Simulation summary

[r2SCAN] Ba₇RhB₆O₁₈ (R-3): u_rms,∥c(Ba, 298 K) = 0.098 Å, u_rms,⊥c(Ba, 298 K) = 0.101 Å, u_rms,∥c(Rh, 298 K) = 0.063 Å, u_rms,⊥c(Rh, 298 K) = 0.074 Å, u_rms,∥c(B, 298 K) = 0.085 Å, u_rms,⊥c(B, 298 K) = 0.091 Å
[r2SCAN] AuGd₃O₆ (P-1): O a-axis RMS displacement at 298 K = 0.085 Å, square root of the b-axis mean-square displacement of O at 298 K = 0.084 Å, u_rms,∥c(O, 298 K) = 0.097 Å
[r2SCAN] AlGaZnO₄ (Imma): Al a-axis RMS displacement at 298 K = 0.057 Å, square root of the b-axis mean-square displacement of Al at 298 K = 0.063 Å, u_rms,∥c(Al, 298 K) = 0.059 Å, O a-axis RMS displacement at 298 K = 0.064 Å, square root of the b-axis mean-square displacement of O at 298 K = 0.064 Å, u_rms,∥c(O, 298 K) = 0.064 Å
[r2SCAN+U] FeMgF₅ (P2₁/c): F a-axis RMS displacement at 298 K = 0.111 Å, square root of the b-axis mean-square displacement of F at 298 K = 0.108 Å, u_rms,∥c(F, 298 K) = 0.127 Å
[r2SCAN] CuZrGeAs (P4/nmm): u_rms,∥c(As, 298 K) = 0.077 Å, u_rms,⊥c(As, 298 K) = 0.065 Å
[r2SCAN] HgAg₂SiS₄ (Pmn2₁): Si a-axis RMS displacement at 298 K = 0.105 Å, square root of the b-axis mean-square displacement of Si at 298 K = 0.110 Å, u_rms,∥c(Si, 298 K) = 0.108 Å, S a-axis RMS displacement at 298 K = 0.137 Å, square root of the b-axis mean-square displacement of S at 298 K = 0.133 Å, u_rms,∥c(S, 298 K) = 0.130 Å
[r2SCAN] SnCuF₆ (C2/c): F a-axis RMS displacement at 298 K = 0.119 Å, square root of the b-axis mean-square displacement of F at 298 K = 0.119 Å, u_rms,∥c(F, 298 K) = 0.122 Å
[r2SCAN+U] Cs2KMnF6 (I4/mmm): u_rms,∥c(F, 298 K) = 0.146 Å, u_rms,⊥c(F, 298 K) = 0.152 Å
[r2SCAN+U] FeMg₃Si₂O₈ (Pmc2₁): Si a-axis RMS displacement at 298 K = 0.063 Å, square root of the b-axis mean-square displacement of Si at 298 K = 0.053 Å, u_rms,∥c(Si, 298 K) = 0.064 Å, O a-axis RMS displacement at 298 K = 0.074 Å, square root of the b-axis mean-square displacement of O at 298 K = 0.068 Å, u_rms,∥c(O, 298 K) = 0.077 Å
[r2SCAN+U] TmCoO3 (Pnma): O a-axis RMS displacement at 298 K = 0.065 Å, square root of the b-axis mean-square displacement of O at 298 K = 0.067 Å, u_rms,∥c(O, 298 K) = 0.066 Å
[r2SCAN+rVV10] HfTl₂Se₃ (P2₁/m): Se a-axis RMS displacement at 298 K = 0.112 Å, square root of the b-axis mean-square displacement of Se at 298 K = 0.102 Å, u_rms,∥c(Se, 298 K) = 0.120 Å
[r2SCAN] Ga(IO3)3 (P63): u_rms,∥c(Ga, 298 K) = 0.097 Å, u_rms,⊥c(Ga, 298 K) = 0.085 Å, u_rms,∥c(I, 298 K) = 0.097 Å, u_rms,⊥c(I, 298 K) = 0.092 Å, u_rms,∥c(O, 298 K) = 0.125 Å, u_rms,⊥c(O, 298 K) = 0.113 Å
[r2SCAN] Cu₂PrSi₂ (I4/mmm): u_rms,∥c(Pr, 298 K) = 0.074 Å, u_rms,⊥c(Pr, 298 K) = 0.063 Å, u_rms,∥c(Cu, 298 K) = 0.077 Å, u_rms,⊥c(Cu, 298 K) = 0.090 Å, u_rms,∥c(Si, 298 K) = 0.074 Å, u_rms,⊥c(Si, 298 K) = 0.074 Å
[r2SCAN+rVV10] tungsten dioxydifluoride (Cmcm): W a-axis RMS displacement at 298 K = 0.060 Å, square root of the b-axis mean-square displacement of W at 298 K = 0.060 Å, u_rms,∥c(W, 298 K) = 0.088 Å, O a-axis RMS displacement at 298 K = 0.087 Å, square root of the b-axis mean-square displacement of O at 298 K = 0.089 Å, u_rms,∥c(O, 298 K) = 0.123 Å
[r2SCAN+U] CoGeTeO6 (P-31c): u_rms,∥c(O, 298 K) = 0.074 Å, u_rms,⊥c(O, 298 K) = 0.069 Å
[r2SCAN+rVV10] C₄H₁₂Cl₂FeO₄ (P2₁/c): Fe a-axis RMS displacement at 298 K = 0.123 Å, square root of the b-axis mean-square displacement of Fe at 298 K = 0.117 Å, u_rms,∥c(Fe, 298 K) = 0.126 Å, H a-axis RMS displacement at 298 K = 0.208 Å, square root of the b-axis mean-square displacement of H at 298 K = 0.204 Å, u_rms,∥c(H, 298 K) = 0.208 Å